Computed values

With r2SCAN+rVV10, we obtain for hexagonal BrGdHI (P6₃mc) a magnetic moment of 0.00 μB/atom. With r2SCAN+rVV10, we obtain for C26H22N4O6 (P-1) a gap slope with pressure of 30.0 meV/GPa, a computed gap slope with log volume of -0.50 eV, a computed least direct gap slope with log volume of -0.36 eV and a hydrostatic bulk modulus of 16.5 GPa. With DFT (r2SCAN), we obtain for tetragonal Al₅PtRu₄ (P4/mmm) (remark: without LO-TO splitting) a highest zone-center phonon of 357 cm-1. With DFT (r2SCAN), we obtain for AgMgSn2Se4 (P2/m) an elastic constant (C46) of 6.7 GPa. Calculations on monoclinic NiO₆PtSm₂ (P2₁/c) with r2SCAN+U (remark: 4f moments left out; the magnetic order is undecided) yield a largest atomic moment of 1.66 μB, a magnetisation of 0.00 T and a lead of parallel spins over the best other order of 0.0 meV per magnetic atom. With hybrid DFT (HSE06), we obtain for trigonal AgF₆IrK (P312) a computed least direct gap of 2.12 eV. Calculations on orthorhombic Ga₅SbSc₆ (Cmmm) with DFT (r2SCAN) yield a nearest neighbours (Ga–Ga) of 2.85 Å, a nearest neighbours (Sc–Ga) of 2.90 Å and a nearest neighbours (Sc–Sb) of 3.03 Å. Calculations on monoclinic C₁₈H₁₆FNO (P2₁) with r2SCAN+rVV10 yield an electron density of states mass of 2.9 m_e, an effective density of conduction states at 300 K of 1.2e+20 per cm³, a distance to the next conduction band of 0.17 eV, a hole mass of 21 m_e, a hole density of states mass of 11 m_e and an effective density of valence states at 300 K of 9.6e+20 per cm³. Calculations on the neutral Si vacancy (V_Si) in tetragonal Co₄Fe₃Si (I4/mmm) (32-atom cell) with DFT (r2SCAN) yield a mean outward shift of the defect site's first shell of neighbours of -0.004 Å and a largest shift of a host atom of 0.038 Å. Calculations on a substitutional N impurity at the S site (N_S) in monoclinic Cd₂HgS₃ (Cc) (site 4a at 0.37 0.25 0.63) with r2SCAN+rVV10 with HSE06 band edges yield a unpaired electrons (charge +3) of 2, a unpaired electrons (charge +2) of 1, a unpaired electrons (charge +1) of 0.00 and a unpaired electrons (charge -1) of 0.00. Calculations on trigonal Mn₃Se₄Te₂ (P3m1) with r2SCAN+rVV10 yield a magnetic moment of 1.03 μB/atom. Calculations on rhombohedral Fe₈Hf₃V (R3m) with r2SCAN + SOC yield a magnetic anisotropy constant of 0.98 MJ/m³, a magnetic anisotropy energy of 0.11 meV per magnetic atom, a magnetic anisotropy field of 2.6 T, a magnetic hardness parameter of 1.17, a bound on the energy product of 179 kJ/m³ and a spin magnetisation of 0.95 T. Calculations on orthorhombic GaSbY₂ (Cmcm) with r2SCAN+rVV10 yield a formation energy of -1.04 eV/atom. With DFT (r2SCAN), we obtain for CaSb3O6 (R-3) a width of the hyperbolic range of photon energy of 0.30 eV, a chroma C* of 8, a lightness L* of 40, a redness a* of 8, a yellowness b* of -2.3 and a share of sunlight that a flat surface absorbs of 80 %. With DFT (r2SCAN), we obtain for BaScCo4P4 (P4/mmm) a colour CIELAB (L*) of 70, a colour CIELAB (a*) of -1, a colour CIELAB (b*) of 2 and a colour CIELAB (C*) of 2. Calculations on monoclinic BrCl₃Ge₂ (C2/m) with r2SCAN+rVV10 yield a band centre from the valence band top (filled shells, Cl 3p) of -2.62 eV. With DFT (r2SCAN), we obtain for orthorhombic HfMgSnZn (Pmmm) a mean interband ε2 from 800 to 2500 nm of 19. Calculations on the complex formed by a substitutional Ba impurity at the Hf site and the O vacancy (Ba_Hf–V_O) in monoclinic HfO₂ with hybrid DFT (HSE06) (remark: the host may rearrange around Ba_Hf–v_O(+2); a lower state of Ba_Hf–v_O(+2) may be missing) yield a metastable transition level above valence band (+2/+1) of 1.20 eV and a metastable transition level below conduction band (+2/+1) of 4.48 eV. With DFT (r2SCAN), we obtain for orthorhombic AgInS₄Te (Imma) a field gradient Vzz (Ag) of -2.31 ×10²¹ V/m², a field gradient's asymmetry (Ag) of 0.98, a field gradient Vzz (In) of 4.55 ×10²¹ V/m², a field gradient's asymmetry (In) of 0.52, a quadrupole coupling size (In) of 84.9 MHz and a highest NQR line (In) of 13.8 MHz. Calculations on monoclinic O₃PdS (P2₁/m) (at 600 K) with r2SCAN+rVV10 yield a cubic forces at classical thermal displacements percent of harmonic of 20. Calculations on monoclinic CuH₆O₆Ra₂ (P2₁/c) with DFT (r2SCAN) yield an electron mass (at 15° from the normal to the ab plane) of 8.2 m_e, an electron mass (along b) of 12 m_e and an electron mass (at 15° from a) of 36 m_e. With DFT (r2SCAN), we obtain for orthorhombic B₄S₇Sr (Pmn2₁) (remark: signs depend on the cell's orientation) an electrons' part of the Pockels coefficient (r33) of 1.89 pm/V, an electrons' part of the Pockels coefficient (r51) of -0.80 pm/V, an electrons' part of the Pockels coefficient (r23) of -0.51 pm/V, an electrons' part of the Pockels coefficient (r42) of -0.50 pm/V and an electrons' part of the Pockels coefficient (r13) of -0.82 pm/V. With DFT (r2SCAN), we obtain for rhombohedral VW (R-3m) a formation energy of 0.32 eV/atom. Calculations on the Cu(100)–single-layer Bi₂Te₃ interface with r2SCAN+rVV10 yield a unrelaxed work of separation of 1.153 J/m², a spacing of 2.302 Å, a work function of the contact of 4.639 eV and a change of vacuum level on adding the sheet of -0.304 eV.